orthorhombic ZrHf₂S (No. 63) | PET-OMat-S (machine-learned potential) | bulk modulus B 119 GPa
Si₁₆C₅₁N₁₃H₂₀ glass (at.%, density 2.572 g/cm³) | r2SCAN+rVV10 (remark: a learned potential made the glass; the alloy has partly unmixed) | harmonic specific heat at 500 K 1.21 J/(g K) | harmonic specific heat at 600 K 1.35 J/(g K)
rhombohedral Ag₃TeS (No. 148) | DFT-r2SCAN | mean atomic volume 22 Å^3/atom
orthorhombic Li₂GeSe₃ (No. 36) | phonons at Γ and the response to a field (r2SCAN) | static relative permittivity supplied to AMSET 7.7 | effective polar phonon frequency in energy units 39 meV
orthorhombic Rb₂TeSe₂ (No. 36) | r2SCAN+rVV10 | spontaneous polarization P_s 34.5 μC/cm² | upper bound on the polarization switching barrier 33.7 meV atom⁻¹ | polar double-well depth (upper bound) 33.7 meV atom⁻¹ | upper bound on the theoretical polarization switching field 8.2 MV/cm | energy of the nonpolar reference structure relative to the polar phase 33.7 meV atom⁻¹
K2Na4Be2O5 (P42/mnm), N on O's site, site 8j at 0.23 0.23 0.36 | r2SCAN with HSE06 band edges | free-to-bound emission linewidth at room temperature (hole capture in charge state -1) 0.63 eV
VRh3 (P63/mmc) | DFT-r2SCAN | partial DOS of V 3d states at E_F per eV and V atom 0.50 | partial DOS of Rh 4d states at E_F per eV and Rh atom 0.52
Na3GdMn3O3(AsO4)3 (P63/m) | r2SCAN+U | effective mass of electrons 2.80 mₑ
V6Sn2C (P-62m) | DFT-r2SCAN | (ρλ)_max (worst transport axis) 32.0 ×10⁻¹⁶ Ω m²
trigonal K₂Hf(PO₄)₂ (No. 147) | DFT-r2SCAN | Bader volume averaged over K sites 20.4 Å3 | Bader volume averaged over Hf sites 9.9 Å3 | Bader volume averaged over P sites 2.7 Å3 | Bader volume averaged over O sites 16.9 Å3
monoclinic Cs₂K₂RuO₄ (No. 12) | DFT-r2SCAN | electron effective mass at 4° from the a axis 4.6 mₑ | electron effective mass along the b axis 8.7 mₑ | effective electron mass at 4° to the ab-plane normal 22 mₑ
monoclinic Ba₂ZnGe₂ (No. 12) | DFT-r2SCAN | fraction of incident sunlight absorbed by an opaque specimen 51 % | daylight transmission at 10 nm thickness 20 % | spectral extent of optical hyperbolicity 0.00 eV | average interband ε₂ between 800 and 2500 nm 13